Simulation summary

formula & space group & method & result & measured \\
\hline
CaGePt & P2$_1$3 & r2SCAN & density 7.60 g/cm³; energy above competing phases 37 meV/atom; cohesive energy 4.82 eV/atom; states at Fermi level 0.19 per eV per atom & - \\
KCu2TaS4 & Ama2 & PBE & density 4.00 g/cm³; energy above competing phases -2 meV/atom; cohesive energy 4.41 eV/atom & - \\
Cr2VO3Cl3 & Pmmn & PBE & density 3.10 g/cm³; energy above competing phases 40 meV/atom; cohesive energy 4.70 eV/atom & - \\
CsBaAsP6 & P21 & PBEsol & density 3.24 g/cm³ & - \\
ζ-C$_3$Nb$_4$ & - & r2SCAN+rVV10 & density 7.78 g/cm³; energy above competing phases 25 meV/atom; cohesive energy 7.85 eV/atom; states at Fermi level 0.25 per eV per atom & - \\
Ac$_2$AgCd & Fm-3m & r2SCAN & density 8.63 g/cm³; energy above competing phases 14 meV/atom; cohesive energy 3.04 eV/atom; states at Fermi level 0.70 per eV per atom & - \\
InTm$_2$Zn & Fm-3m & r2SCAN & density 9.22 g/cm³; states at Fermi level 0.65 per eV per atom & - \\
ClHf$_3$N$_3$Se & R-3m & r2SCAN+rVV10 & density 9.20 g/cm³; energy above competing phases 1 meV/atom; cohesive energy 6.85 eV/atom & - \\
Co$_2$TiV & P3m1 & PBEsol & density 7.42 g/cm³; states at Fermi level 1.21 per eV per atom & - \\
CsFeO$_4$Ti & Pmma & r2SCAN+U & density 3.30 g/cm³; energy above competing phases 53 meV/atom & - \\
Mg5CdBi4 & R3m & r2SCAN & density 6.10 g/cm³; energy above competing phases 30 meV/atom; cohesive energy 2.12 eV/atom; states at Fermi level 0.08 per eV per atom & - \\
KO$_2$ & C2/c & r2SCAN & density 2.05 g/cm³; energy above competing phases 56 meV/atom; cohesive energy 3.07 eV/atom & KO2 (I4/mmm): density 2.14 g/cm³ \\
Ta6Os3Cu & P4/mmm & PBE & density 17.40 g/cm³; energy above competing phases 110 meV/atom; cohesive energy 7.94 eV/atom; states at Fermi level 0.67 per eV per atom & - \\
O$_3$Pb$_2$ & P2$_1$/c & r2SCAN & density 9.82 g/cm³; energy above competing phases 9 meV/atom; cohesive energy 3.93 eV/atom & density 10.05 g/cm³ (298 K) \\
Ca$_2$Ir$_3$Si & R-3m & r2SCAN & density 11.02 g/cm³; energy above competing phases 59 meV/atom; cohesive energy 5.73 eV/atom; states at Fermi level 0.56 per eV per atom & - \\
FN$_3$SZr$_3$ & Cmcm & r2SCAN & density 5.01 g/cm³; energy above competing phases 119 meV/atom; cohesive energy 6.59 eV/atom & - \\